Compound; Space group; Case; Theory; Remark; Result
BaSeO₃ (barium selenite); P2₁/m; p-type conduction; HSE06 with spin–orbit coupling; -; "highest power factor over relaxation time (300 K) 11 ×10¹⁰ W/(m K² s); highest power factor over relaxation time (600 K) 22 ×10¹⁰ W/(m K² s); highest power factor over relaxation time (900 K) 29 ×10¹⁰ W/(m K² s)"
LaMgSn2; I-42m; electrons; r2SCAN with spin–orbit coupling; The undoped crystal's own electrons and holes change the coefficient by 10 μV/K or more up to 10²¹ per cm³ at 300 K, up to 10²¹ at 600 K and up to 10²¹ at 900 K, and the second set's often at heavier doping and lower temperature too. Those values, of which some even have their sign reversed, hang on the overlap, and on giving electrons and holes the same relaxation time. r2SCAN can close a real gap. HSE06 gives these bands no gap; "highest power factor over relaxation time (300 K) 0.14 ×10¹⁰ W/(m K² s); highest power factor over relaxation time (600 K) 0.017 ×10¹⁰ W/(m K² s)"
ordered ZrSe₀.₅S₁.₅; C2/m; n-type carriers; r2SCAN with spin–orbit coupling; The undoped crystal's own electrons and holes change the coefficient by 10 μV/K or more up to 10¹⁸ per cm³ at 900 K, and the second set's often at heavier doping and lower temperature too. Those values hang on the gap, and on giving electrons and holes the same relaxation time. r2SCAN usually makes a gap too narrow. HSE06 gives these bands a gap of 1.26 eV; "highest power factor over relaxation time (300 K) 15 ×10¹⁰ W/(m K² s); highest power factor over relaxation time (600 K) 37 ×10¹⁰ W/(m K² s); highest power factor over relaxation time (900 K) 58 ×10¹⁰ W/(m K² s)"
InAu₂CuO₆; C2/c; p-type conduction; HSE06 with spin–orbit coupling; -; "highest power factor over relaxation time (300 K) 13 ×10¹⁰ W/(m K² s); highest power factor over relaxation time (600 K) 20 ×10¹⁰ W/(m K² s); highest power factor over relaxation time (900 K) 23 ×10¹⁰ W/(m K² s)"
cubic double perovskite barium zinc tungstate; -; p-type conduction; r2SCAN with spin–orbit coupling; -; "highest power factor over relaxation time (300 K) 53 ×10¹⁰ W/(m K² s); highest power factor over relaxation time (600 K) 87 ×10¹⁰ W/(m K² s); highest power factor over relaxation time (900 K) 100 ×10¹⁰ W/(m K² s)"
anti-Ruddlesden–Popper Ba₄As₂O; -; n-type carriers; r2SCAN with spin–orbit coupling; The undoped crystal's own electrons and holes change the coefficient by 10 μV/K or more up to 10¹⁸ per cm³ at 900 K, and the second set's often at heavier doping and lower temperature too. Those values hang on the gap, and on giving electrons and holes the same relaxation time. r2SCAN usually makes a gap too narrow. HSE06 gives these bands a gap of 1.13 eV; highest power factor over relaxation time (with a coefficient of at least 100 microvolt per K, 900 K) 12 ×10¹⁰ W/(m K² s)
TaCuS₃; Pnma; p-type conduction; r2SCAN with spin–orbit coupling; The undoped crystal's own electrons and holes change the coefficient by 10 μV/K or more up to 10¹⁹ per cm³ at 600 K and up to 10²⁰ at 900 K, and the second set's often at heavier doping and lower temperature too. Those values, of which some even have their sign reversed, hang on the gap, and on giving electrons and holes the same relaxation time. r2SCAN usually makes a gap too narrow; "highest power factor over relaxation time (300 K) 13 ×10¹⁰ W/(m K² s); highest power factor over relaxation time (600 K) 29 ×10¹⁰ W/(m K² s); highest power factor over relaxation time (900 K) 41 ×10¹⁰ W/(m K² s)"
NiHoSb; F4̄3m; p-type conduction; DFT-HSE06; -; "highest power factor over relaxation time (300 K) 9.0 ×10¹⁰ W/(m K² s); highest power factor over relaxation time (600 K) 23 ×10¹⁰ W/(m K² s); highest power factor over relaxation time (900 K) 41 ×10¹⁰ W/(m K² s)"